Compound & Space group & Theory & Result \\
\hline
Mg6BiSbN2 & Fm-3m & r2SCAN+rVV10 & volume of the unit cell 659.6 Å³; number of formula units Z 4; volume per atom 16.49 Å³ \\
LiC6 & P6/mmm & PBEsol & volume of the conventional unit cell 58.78 Å³; number of formula units Z 1 \\
RuZn4 & I4/m & r2SCAN & unit cell volume (10 atoms) 136.3 Å³ \\
LiTlRuBr6 & P312, no. 149 & r2SCAN+rVV10 & volume of the conventional unit cell 265.4 Å³; number of atoms in the cell 9 \\
La2ThTaO6Cl3 & Pm & r2SCAN & volume of the unit cell 418.9 Å³; number of atoms in the cell 26 \\
Li3In & P4/mmm, no. 123 & r2SCAN & volume of the conventional unit cell (Z = 1) 74.48 Å³ \\
CsCrP2S7 & C2 & r2SCAN & unit cell volume 575.1 Å³; number of atoms in the cell 22 \\
HgZn2S3 & Cmc21, no. 36 & PET-OMAD-S (machine-learned potential) & unit-cell volume 505.1 Å³; number of atoms in the cell 24 \\